At the DFT (r2SCAN) level, the point defect V_{O}⁰ (next to 2 Sn) in Ba₄CaSn₃O₁₂ (Im3̄m) (40-atom simulation cell, with respect to the elemental phases) shows a formation energy of -0.42 eV.